Ir$_{2}$Ni$_{2}$GeSi (space group #156) was studied in PBE, where its unit cell volume equals 79.19 Å³ and its number of formula units Z equals 1.